[DFT-LDA] tetragonal Y-Ag-Cd compound Y₂AgCd (P4/mmm), +3.6% (001) biaxial strain: computed band gap = 0.0 eV
[r2SCAN meta-GGA] orthorhombic Hf₃SnC (hafnium tin carbide) (Cmcm): mean Hf Bader volume = 15.8 Å³, mean Sn Bader volume = 29.1 Å³, mean C Bader volume = 14.5 Å³
[SevenNet-l3i5 (machine-learned potential)] Cu2ZrS3 (C2/m) (remark: without LO-TO splitting): highest Γ-point phonon frequency = 349 cm⁻¹
[r2SCAN meta-GGA] cubic Mg-Ti-Ru-Rh compound MgTiRuRh (F-43m): unscreened Drude plasma energy = 5.58 eV, lowest volume plasmon energy E_p = 15.39 eV, solar absorptivity of the opaque material = 43 %, light transmittance τ_v of a 10 nm layer = 20 %, interband ε_2 averaged over 800–2500 nm = 25